With r2SCAN + spin-orbit coupling, we obtain for HgSnS [P3m1] (remark: The undoped crystal's own electrons and holes change the coefficient by 10 μV/K or more up to 10¹⁹ per cm³ at 600 K and up to 10¹⁹ at 900 K, and the second set's often at heavier doping and lower temperature too. Those values, of which some even have their sign reversed, hang on the gap, and on giving electrons and holes the same relaxation time. r2SCAN usually makes a gap too narrow. HSE06 gives these bands a gap of 0.62 eV) an intrinsic Seebeck coefficient at 300 K of -117 uV/K, an intrinsic Seebeck coefficient at 600 K of -85 uV/K and an intrinsic Seebeck coefficient at 900 K of -74 uV/K.

Calculations on LiSmGe [#189] with r2SCAN + spin-orbit coupling (remark: The undoped crystal's own electrons and holes change the coefficient by 10 μV/K or more up to 10²⁰ per cm³ at 300 K, up to 10²⁰ at 600 K and up to 10²¹ at 900 K, and the second set's often at heavier doping and lower temperature too. Those values, of which some even have their sign reversed, hang on the overlap, and on giving electrons and holes the same relaxation time. r2SCAN can close a real gap. In the DFT code and without spin-orbit coupling, HSE06 gives these bands no gap) yield an intrinsic a-axis thermopower at 300 K of -19 uV/K, an intrinsic a-axis thermopower at 600 K of -4 uV/K, an intrinsic a-axis thermopower at 900 K of 9 uV/K, a c-axis Seebeck coefficient αc (undoped, T = 300 K) of -73 uV/K, a c-axis Seebeck coefficient αc (undoped, T = 600 K) of -62 uV/K and a c-axis Seebeck coefficient αc (undoped, T = 900 K) of -47 uV/K.

Calculations on Bi2S3 [#167] with r2SCAN + spin-orbit coupling (remark: The undoped crystal's own electrons and holes change the coefficient by 10 μV/K or more up to 10¹⁸ per cm³ at 600 K and up to 10¹⁹ at 900 K, and the second set's often at heavier doping and lower temperature too. Those values hang on the gap, and on giving electrons and holes the same relaxation time. r2SCAN usually makes a gap too narrow. HSE06 gives these bands a gap of 0.86 eV) yield an intrinsic a-axis thermopower at 600 K of 365 uV/K, an intrinsic a-axis thermopower at 900 K of 235 uV/K, a c-axis Seebeck coefficient αc (undoped, T = 600 K) of -55 uV/K and a c-axis Seebeck coefficient αc (undoped, T = 900 K) of -44 uV/K.

With r2SCAN + spin-orbit coupling, we obtain for Ca3Mg2Cu2As4 [P-3m1] (remark: The undoped crystal's own electrons and holes change the coefficient by 10 μV/K or more up to 10¹⁸ per cm³ at 600 K and up to 10¹⁹ at 900 K, and the second set's often at heavier doping and lower temperature too. Those values hang on the gap, and on giving electrons and holes the same relaxation time. r2SCAN usually makes a gap too narrow. HSE06 gives these bands a gap of 0.87 eV) an intrinsic a-axis thermopower at 300 K of 255 uV/K, an intrinsic a-axis thermopower at 600 K of 154 uV/K, an intrinsic a-axis thermopower at 900 K of 119 uV/K, a c-axis Seebeck coefficient αc (undoped, T = 300 K) of -754 uV/K, a c-axis Seebeck coefficient αc (undoped, T = 600 K) of -594 uV/K and a c-axis Seebeck coefficient αc (undoped, T = 900 K) of -525 uV/K.